Task: estimate the SevenNet-0 (machine-learned potential) result for tetragonal BaRhCoP$_2$ (#119).
Answer: volume of the unit cell (Z = 2) 194.0 Å³ and volume per atom 19.40 Å³

Q: What does r2SCAN give for rhombohedral WTa$_4$C$_5$ (#160)?
A: The volume of the unit cell (hexagonal axes) is 398.7 Å³ and the number of formula units Z is 3.

Q: What does HSE06 give for monoclinic Co$_2$Cu$_4$Al (#8) (remark: doubtful)?
A: The volume of the unit cell is 173.2 Å³ and the number of formula units Z is 2.

Task: estimate the r2SCAN+U result for Cu2As2O7 (C2/c).
Answer: volume of the unit cell 551.3 Å³ and number of atoms in the cell 44

Task: estimate the r2SCAN+rVV10 result for AlBiV3 (R3m).
Answer: volume of the unit cell (hexagonal axes) 3316 Å³ and number of formula units Z 36

Task: estimate the OFR2 result for NiAs-type PtSn (#194).
Answer: volume of the unit cell 80.18 Å³, number of formula units Z 2 and volume per atom 20.05 Å³

Q: What does HSE06 give for artroeite (H$_2$PbAlO$_2$F$_3$)?
A: The volume of the unit cell is 203.5 Å³, the number of atoms in the cell is 18 and the volume per atom is 11.30 Å³.

Q: What does r2SCAN+rVV10 give for triclinic Bi$_2$Sb$_3$P$_3$ (#2)?
A: The volume of the unit cell is 1809 Å³ and the number of formula units Z is 8.

Task: estimate the HSE06 result for elpasolite Cs2KBiF6.
Answer: volume of the unit cell (40 atoms) 908.0 Å³

Q: What does PBEsol give for orthorhombic PbInNbS$_2$ (#38)?
A: The volume of the unit cell is 442.2 Å³ and the number of atoms in the cell is 20.

Q: What does PBEsol give for CeAsSb (P4/nmm)?
A: The volume of the unit cell is 146.8 Å³ and the number of formula units Z is 2.

Task: estimate the r2SCAN result for monoclinic Ru$_3$Zn (#11).
Answer: volume of the unit cell (16 atoms) 217.1 Å³ and volume per atom 13.57 Å³

Q: What does r2SCAN give for cubic Ti$_2$CoCu (#225)?
A: The volume of the unit cell (Z = 4) is 222.4 Å³.

Task: estimate the PBEsol result for tetragonal SrCaSn$_2$O$_6$ (#123).
Answer: volume of the unit cell 132.2 Å³ and number of formula units Z 1

Q: What does PBEsol give for HgTe (F-43m)?
A: The volume of the unit cell (8 atoms) is 276.9 Å³.

Q: What does PET-MAD-S 1.6 (machine-learned potential) give for tetragonal Sc$_5$Ag$_4$Si (#123)?
A: The volume of the unit cell (Z = 1) is 196.2 Å³ and the volume per atom is 19.62 Å³.

Q: What does PET-OMAD-S (machine-learned potential) give for AuAg (Fd-3m)?
A: The volume of the unit cell is 535.7 Å³, the number of formula units Z is 16 and the volume per atom is 16.74 Å³.

Task: estimate the r2SCAN result for rhombohedral Ge$_3$ZnS$_4$ (#166).
Answer: volume of the unit cell (hexagonal axes) 451.2 Å³, number of formula units Z 3 and volume per atom 18.80 Å³

Q: What does LDA give for rhombohedral Y$_2$CF (#166)?
A: The volume of the unit cell (hexagonal axes) is 181.6 Å³ and the number of atoms in the cell is 12.

Task: estimate the PBEsol result for Hg5S4Se (I4/mmm).
Answer: volume of the unit cell 416.0 Å³, number of atoms in the cell 20 and volume per atom 20.80 Å³

Task: estimate the r2SCAN result for tetragonal Er$_5$BS$_4$ (#87).
Answer: volume of the unit cell 401.6 Å³ and number of formula units Z 2

Q: What does PBEsol give for TaGe (P213)?
A: The volume of the unit cell (Z = 4) is 131.3 Å³.

Task: estimate the HSEsol result for CsSb2 (C2/m).
Answer: volume of the unit cell (12 atoms) 466.0 Å³ and volume per atom 38.83 Å³

Q: What does r2SCAN+U give for Ni3MnO4 (R-3m)?
A: The volume of the unit cell (hexagonal axes) is 229.2 Å³ and the number of formula units Z is 3.